Computed values

r²SCAN gives MgSn (R3̄m) a unit-cell volume (hexagonal axes) of 143.9 Å³, a number of formula units Z of 3 and a volume per atom of 23.99 Å³.

HSE06 gives Rb2CdO2 (I4/mmm) a volume of the conventional unit cell (10 atoms) of 251.3 Å³.

PET-OMat-S (machine-learned potential) predicts that layered perovskite K₂MnF₄ has a unit cell volume (Z = 2) of 242.2 Å³.

PET-OMat-S (machine-learned potential) gives Ir₃Ge (I4/mcm) a volume of the unit cell of 233.7 Å³ and a number of formula units Z of 4.

rigid-ion Morse (force field) predicts that ilmenite-type ZnGeO3 (R-3) has a cell volume (hexagonal axes) of 291.8 Å³ and a number of formula units Z of 6.

r²SCAN+rVV10 gives Na2AuSb2 (Cmcm) a conventional cell volume of 535.4 Å³, a number of atoms in the cell of 20 and a volume per atom of 26.77 Å³.

PET-OMAD-S (machine-learned potential) predicts that Ge2N2O (Cc) has a unit cell volume of 192.4 Å³ and a number of formula units Z of 4.

OFR2 gives Ti₂AlC (R3m) a conventional cell volume (hexagonal axes) of 164.8 Å³ and a number of atoms in the cell of 12.

r²SCAN predicts that MnP-type PdSi (Pnma) has a volume of the unit cell (8 atoms) of 118.1 Å³.

r²SCAN gives olivine-type Mn2SiS4 (Pnma) a cell volume V (Z = 4) of 551.3 Å³.

PBEsol predicts that CsKWO2F4 (Cm) has a unit cell volume (18 atoms) of 325.5 Å³.

SevenNet-0 (machine-learned potential) gives InYAl2N4 (P-42m) a cell volume V of 110.3 Å³, a number of atoms in the cell of 8 and a volume per atom of 13.79 Å³.

PET-OMat-S (machine-learned potential) gives Pb₂SnNbO₆ (P4/mmm) a unit cell volume (Z = 1) of 141.5 Å³.

PBE predicts that Sn2CGe (P3m1) has a unit-cell volume (4 atoms) of 90.85 Å³.

r²SCAN+U gives Gd₃Cu₄P₄O₂ (I4/mmm) a cell volume of 402.7 Å³ and a number of formula units Z of 2.

OFR2 predicts that MgSn2Sb2 (R-3m) has a cell volume (hexagonal axes) of 413.8 Å³, a number of formula units Z of 3 and a volume per atom of 27.58 Å³.

rSCAN gives Mn3WO6 (R-3) (remark: not the ground state) a unit cell volume (hexagonal axes) of 704.5 Å³ and a number of atoms in the cell of 60.

PET-OMat-S (machine-learned potential) predicts that TaNbC2 (C2/m) has a conventional cell volume of 181.3 Å³ and a number of formula units Z of 4.

r²SCAN predicts that Y₄GaTe₃ (P4₁22) has a unit cell volume (32 atoms) of 924.8 Å³.

PET-OMAD-S+D3(BJ) (machine-learned potential) predicts that MgO (Fm-3m) has a volume of the conventional unit cell (Z = 4) of 73.10 Å³ and a volume per atom of 9.137 Å³.

r²SCAN gives Sr₂Ir₁₂Si₇ (P6̄) a volume of the unit cell of 319.8 Å³ and a number of atoms in the cell of 21.

r²SCAN predicts that ZnY2 (P4/mmm) has a cell volume of 158.3 Å³ and a number of atoms in the cell of 6.

PET-OMAD-S (machine-learned potential) predicts that W₂Al₃ (I4/mmm) has a conventional cell volume of 153.0 Å³ and a number of formula units Z of 2.

SG4 predicts that TiTa (P4/nmm) has a volume of the conventional unit cell (4 atoms) of 68.88 Å³ and a volume per atom of 17.22 Å³.

PET-OMAD-S (machine-learned potential) gives SbNb₂AsO₁₀ (Pm) a unit-cell volume (14 atoms) of 184.7 Å³.

PBE gives NdTeI (Pmmn) a conventional cell volume of 284.1 Å³ and a number of formula units Z of 2.

r²SCAN+rVV10 predicts that WMoTe₄ (P6̄m2) has a volume of the conventional unit cell of 155.1 Å³, a number of atoms in the cell of 6 and a volume per atom of 25.86 Å³.

r²SCAN predicts that Ge₇Si₂₅ (P1) has a unit cell volume (Z = 1) of 661.1 Å³.

r²SCAN+U predicts that Li₂MnCr₂Ti₂(PO₄)₆ (P1̄) has a volume of the conventional unit cell (Z = 1) of 441.0 Å³ and a volume per atom of 11.92 Å³.

PBEsol predicts that PbN3Br (P21/m) has a volume of the unit cell (Z = 2) of 177.4 Å³.

PET-OMat-S (machine-learned potential) predicts that Mg₂Cd₂S₃Se (C2) has a cell volume V of 815.4 Å³, a number of formula units Z of 4 and a volume per atom of 25.48 Å³.

CHGNet 0.3.0 (machine-learned potential) gives Sr₃Ru₂O₇ (I4/mmm) a cell volume V (24 atoms) of 325.3 Å³ and a volume per atom of 13.55 Å³.